At the DFT-r2SCAN level, YNiC2 (Amm2) shows a lowest zone-center optical phonon frequency (negative if imaginary) of 195.5 cm⁻¹, a directionally averaged linear coefficient of thermal expansion (CTE) at 300 K of 7.702 ppm/K, a mode-averaged Grüneisen parameter at T = 300 K of 1.397, a Cp (300 K) of 76.32 J/(mol K) and a S at 298.15 K of 77.72 J/(mol K).
At the r2SCAN+rVV10 level, Bi4 Ca3 Sc2 (C2/m, no. 12) shows an energy above the convex hull of 113 meV/atom, a cohesive energy of 3.66 eV/atom, a density of states at the Fermi level of 0.11 per eV per atom, a bare Sommerfeld coefficient of 2.34 mJ/(mol K²), a volumetric mass density of 6.31 g/cc and a formation energy with SOC of -0.837 eV/atom.
According to PBEsol+DMFT, NbGeAs (I4mm) has a γ of 3.459 mJ/(mol K²).
According to PBEsol+DMFT, As2 Co1 W1 (P6<sub>3</sub>/mmc, no. 194) has a γ of 6.496 mJ/(mol K²).
At the DFT-r2SCAN level, Pd2 Sc1 Ti1 (Fm-3m, no. 225) shows an energy above the convex hull of 92 meV/atom, a cohesive energy of 4.88 eV/atom, a density of states at the Fermi level of 0.95 per eV per atom, a bare Sommerfeld coefficient of 8.96 mJ/(mol K²) and a volumetric mass density of 7.56 g/cc.
According to DFT-r2SCAN, Al1 Fe1 Hf1 Mn1 (F-43m, no. 216) has an energy above the convex hull of 100 meV/atom, a cohesive energy of 4.69 eV/atom, a density of states at the Fermi level of 0.29 per eV per atom, a bare Sommerfeld coefficient of 2.76 mJ/(mol K²), a volumetric mass density of 8.81 g/cc and a formation energy with SOC of -0.229 eV/atom.
At the DFT-r2SCAN level, Al2 As1 Y5 (I4/mcm, no. 140) shows an energy above the convex hull of 90 meV/atom, a cohesive energy of 4.45 eV/atom, a density of states at the Fermi level of 0.77 per eV per atom, a bare Sommerfeld coefficient of 14.48 mJ/(mol K²) and a volumetric mass density of 4.65 g/cc.
According to r2SCAN+rVV10, Sb1 Se1 U1 (P4/nmm, no. 129) has an energy above the convex hull of 0.0 meV/atom, a cohesive energy of 5.02 eV/atom, a density of states at the Fermi level of 0.57 per eV per atom, a bare Sommerfeld coefficient of 4.05 mJ/(mol K²), a volumetric mass density of 9.37 g/cc and a formation energy with SOC of -1.162 eV/atom.
According to r2SCAN+rVV10, Ac4BiTe3 (I4/mmm) has an energy above the convex hull of 0.0 meV/atom, a cohesive energy of 4.84 eV/atom, a density of states at the Fermi level of 0.50 per eV per atom, a bare Sommerfeld coefficient of 9.36 mJ/(mol K²), a volumetric mass density of 8.21 g/cc and a formation energy with SOC of -1.649 eV/atom.
At the DFT-r2SCAN level, Li3Ni3Sn2 (R3m) shows an energy above the convex hull of 15 meV/atom, a cohesive energy of 3.43 eV/atom, a density of states at the Fermi level of 0.42 per eV per atom, a bare Sommerfeld coefficient of 8.00 mJ/(mol K²), a volumetric mass density of 6.60 g/cc and a formation energy with SOC of -0.280 eV/atom.
According to DFT-r2SCAN, Ag2 Au6 Pt1 (C2/m, no. 12) has an energy above the convex hull of 22 meV/atom, a cohesive energy of 3.58 eV/atom, a density of states at the Fermi level of 0.29 per eV per atom, a bare Sommerfeld coefficient of 6.21 mJ/(mol K²), a volumetric mass density of 17.13 g/cc and a formation energy with SOC of -0.031 eV/atom.
According to r2SCAN+rVV10, amorphous In64Sn36 oxide (remark: a learned potential made the glass) has a vibrational entropy at 300 K of 2.57 k_B per atom and a zero-point energy of 63.5 meV/atom.